With r2SCAN, we obtain for ScZr$_{4}$N$_{5}$ [No. 87] a shear modulus of 167 GPa, a Young's modulus of 411 GPa, a Poisson ratio of 0.23, a density of 6.69 g/cm³, a hydrostatic bulk modulus of 255 GPa and a universal anisotropy index of 0.16.
Calculations on Ru$_{2}$AlP [No. 63] with r2SCAN yield a density of 8.03 g/cm³.
With r2SCAN, we obtain for the (001) surface of MgPd2Ag6 [C2/m] (18.0 Å film) a mean distance to the nearest neighbour of 2.795 Å, a distance between the film's outermost nuclei of 16.17 Å and a shortest distance between two atoms of 2.722 Å.
Calculations on the (101) surface of Ti4N5 [I4/m] (ending in N over Ti, N and Ti) with r2SCAN yield a surface energy of 1.69 J/m2.
Calculations on In$_{2}$GaAlSb$_{4}$ [No. 82] with PBEsol yield a volume of 31.6 Å³/atom.
With r2SCAN, we obtain for Ta$_{5}$Nb$_{4}$Ir [No. 123] a plasma frequency of 5.92 eV, a rms Fermi velocity of 4.57 ×10⁵ m/s, a resistivity times mean free path of 7.06 ×10⁻¹⁶ Ω m², a lowest plasma frequency of 4.09 eV, a highest plasma frequency of 6.65 eV and a resistivity times mean free path along best axis of 5.65 ×10⁻¹⁶ Ω m².
With r²SCAN+rVV10 shifted to the HSE06 gap, we obtain for ethanol (C$_{2}$H$_{6}$O) [No. 7] a refractive index at long wavelengths of 1.51, an electronic permittivity of 2.27, a refractive index at 589 nm of 1.52, a birefringence at long wavelengths of 0.016, a birefringence at 589 nm of 0.016 and a Abbe number of 78.
Calculations on Sr$_{2}$PdAg$_{3}$ [No. 25] with r2SCAN yield a permittivity at 633 nm (ε1) of -4.3 and a permittivity at 633 nm (ε2) of 13.
Calculations on MgAgInGa [R3m] with r2SCAN yield a reflectance (450 nm) of 68 %, a reflectance (550 nm) of 68 %, a reflectance (633 nm) of 66 % and a reflectance (650 nm) of 66 %.
With r²SCAN+U, we obtain for MnSO$_{4}$ [No. 62] a bulk over shear modulus of 1.99, a longitudinal sound speed of 5.89 km/s, a transverse sound speed of 3.23 km/s, a mean sound speed of 3.60 km/s, a Debye temperature of 463 K and a minimum lattice thermal conductivity of 1.3 W/(m K).
With MN12-L, we obtain for Sr$_{4}$CdHgP$_{2}$As$_{2}$ [No. 6] an electron effective mass of 0.12 m_e.
Calculations on Cu2InAl3 [P-4m2] with r2SCAN yield an interband ε2 (3 eV) of 20 and an interband ε2 (5 eV) of 4.6.
With LDA, we obtain for CaCoNiGe$_{2}$ [No. 119] ((001) in-plane biaxial strain of -3%) a density of states within about 0.2 eV of the Fermi level of 0.679 states/eV per atom, a largest spin moment on one atom of 0.000 μB and a mean in-plane stress, positive in tension of -4.323 GPa.
With r²SCAN+rVV10, we obtain for a-Si$_{22.8}$O$_{61.4}$Ca$_{15.7}$ (remark: a learned potential made the glass) a harmonic heat capacity (100 K) of 0.293 J/(g K), a harmonic heat capacity (150 K) of 0.445 J/(g K), a harmonic heat capacity (200 K) of 0.564 J/(g K), a harmonic heat capacity (250 K) of 0.658 J/(g K), a harmonic heat capacity (300 K) of 0.733 J/(g K) and a harmonic heat capacity (400 K) of 0.842 J/(g K).
Calculations on Y$_{2}$PtGa [No. 123] with r2SCAN yield an interband ε2 (0.5 eV) of 74, an interband ε2 (0.75 eV) of 28, an interband ε2 (1 eV) of 19, an interband ε2 (1.25 eV) of 15, an interband ε2 (1.5 eV) of 15 and an interband ε2 (2 eV) of 15.
With PBEsol, we obtain for a neutral antimony-site vacancy ($\mathrm{V_{Sb}}$) in chalcopyrite ZnGeSb$_{2}$ (supercell size: 32 atoms, reference: pure elements) a formation energy of 1.60 eV.
With r2SCAN, we obtain for NaCaTi$_{2}$W$_{2}$Co$_{4}$GeAs$_{5}$ [No. 6] a volume of 17.3 Å³/atom.
With r2SCAN, we obtain for Ba$_{2}$La$_{3}$NpN$_{6}$ [No. 12] an electrons per atom (filled shells, Ba 5p) of 5.8, a band centre from the Fermi level (filled shells, Ba 5p) of -13.42 eV, an electrons per atom (filled shells, La 5d) of 1.6, a band centre from the Fermi level (filled shells, La 5d) of -2.74 eV, an electrons per atom (filled shells, La 4f) of 0.2 and a band centre from the Fermi level (filled shells, La 4f) of -2.41 eV.
Calculations on Zr$_{2}$Te$_{4}$O$_{11}$Br$_{2}$ [No. 2] with r²SCAN+rVV10 yield an elastic constant (C24) of 8.2 GPa, an elastic constant (C25) of 8.9 GPa, an elastic constant (C26) of 0.5 GPa, an elastic constant (C34) of 9.3 GPa, an elastic constant (C35) of 1.4 GPa and an elastic constant (C36) of 0.0 GPa.
With PET-OMAD-S (machine-learned potential), we obtain for Zr$_{2}$InN MAX phase ((11$\bar{2}$0) in-plane biaxial strain of +2%) a lowest optical phonon at the zone centre (negative if imaginary) of 56.56 cm⁻¹.
With PET-OMat-S (machine-learned potential), we obtain for Au$_{5}$Ni [No. 123] (with the lattice vectors of Pt$_{5}$Ni) a lowest optical phonon at the zone centre (negative if imaginary) of 51.47 cm⁻¹.
With r²SCAN + spin-orbit coupling, we obtain for NaCuO [No. 139] (remark: The holes are so heavy that they may hop rather than move in bands, which the calculation assumes) a undoped conductivity over relaxation time (a, 900 K) of 0.00083 ×10¹⁸ per Ω m s and a undoped conductivity over relaxation time (c, 900 K) of 0.00031 ×10¹⁸ per Ω m s.
With r²SCAN+rVV10, we obtain for Zn$_{4}$TeSe$_{3}$ [No. 215] a mean on site force constant (Zn) of 98 N/m, a mean on site force constant (Te) of 151 N/m and a mean on site force constant (Se) of 135 N/m.
With r²SCAN+U, we obtain for 1T-Li$_{2}$NiO$_{2}$ a bulk modulus of 129 GPa.